We ran r2SCAN+rVV10 on KAg2NpCl8 (P-1) and found that its μ_Ag is -0.18 Bohr magnetons and its μ_Np is 2.83 Bohr magnetons. We ran DFT-r2SCAN on Na5UO6 (C2/m, monoclinic) and found that its μ_U is 0.06 Bohr magnetons. We ran DFT-r2SCAN on Ta2CrB6 (P6/mmm, hexagonal) and found that its μ_Cr is 2.40 Bohr magnetons. We ran DFT-r2SCAN on Fe4CoPd15 (P4/mmm, tetragonal) and found that its μ_Co is 2.37 Bohr magnetons.